r2SCAN predicts that In4Ga3P5Bi2 in R3m has a cell volume (hexagonal axes, 42 atoms) of 914.6 Å³.
r2SCAN+U predicts that ScRhMo2O8 in Immm has a unit cell volume of 269.5 Å³ and a number of atoms in the cell of 24.
SOGGA predicts that CaLa2Ir in R3m has a unit cell volume (hexagonal axes, 12 atoms) of 423.1 Å³.
HSE06 predicts that Y2GaAl4Si in Amm2 has a volume of the conventional unit cell of 303.8 Å³ and a number of formula units Z of 2.
r2SCAN gives Y2BiO2 in I4/mmm a unit-cell volume of 201.9 Å³ and a number of formula units Z of 2.
PBEsol predicts that V3NbHf2N6 in P3m1 has a volume of the unit cell of 117.7 Å³, a number of atoms in the cell of 12 and a volume per atom of 9.812 Å³.
r2SCAN predicts that NaReN2 in P-6m2 has a cell volume V (Z = 1) of 41.92 Å³.
r2SCAN predicts that HfZr3CN3 in Amm2 has a unit cell volume of 195.1 Å³ and a number of atoms in the cell of 16.
AM05 gives AuAg4Sn in C2/m a conventional cell volume (12 atoms) of 214.5 Å³.
PBE gives TaFeB in P-62m a unit cell volume of 99.09 Å³ and a number of atoms in the cell of 9.
PBEsol predicts that Li2ScBiS4 in C2/m has a volume of the conventional unit cell of 306.1 Å³ and a number of formula units Z of 2.
r2SCAN gives Ag3ZrF7 in Cm a cell volume V of 319.7 Å³, a number of formula units Z of 2 and a volume per atom of 14.53 Å³.
HSE06+D3 gives ZrTi2Se3H3I3 in Cm a unit cell volume of 458.8 Å³ and a number of formula units Z of 2.
HSE06 gives PbCu2SiS4 in Pmn21 a volume of the unit cell of 334.9 Å³, a number of formula units Z of 2 and a volume per atom of 20.93 Å³.
HSE06 gives VO2(B) in C2/m a cell volume V of 270.7 Å³, a number of formula units Z of 8 and a volume per atom of 11.28 Å³.
OFR2 gives NiCo3 in Pm-3m a cell volume of 41.48 Å³, a number of formula units Z of 1 and a volume per atom of 10.37 Å³.
PBEsol gives ordered Mg0.5Hg0.5Se0.125S0.125Te0.75 in Cm a unit cell volume (32 atoms) of 1020 Å³.
r2SCAN predicts that Ca18HfOsMo4O36 in P-3 has a cell volume V (Z = 1) of 837.6 Å³ and a volume per atom of 13.96 Å³.
r2SCAN predicts that zinc-blende SiGe has a unit-cell volume of 171.3 Å³ and a number of formula units Z of 4.
r2SCAN+U gives Sr3WO6 in C2/c a unit cell volume of 2310 Å³ and a number of formula units Z of 16.
r2SCAN gives LiGaO2 in I-42d a conventional cell volume of 171.4 Å³ and a number of formula units Z of 4.
PBE+D3(BJ) gives NaCl-type LuN a cell volume (Z = 4) of 105.4 Å³.
PBE gives V5Ge3 in I4/mcm a volume of the conventional unit cell of 446.3 Å³ and a number of formula units Z of 4.
MS-B86bl gives RhSn2 in I4/mcm a volume of the conventional unit cell (12 atoms) of 234.8 Å³.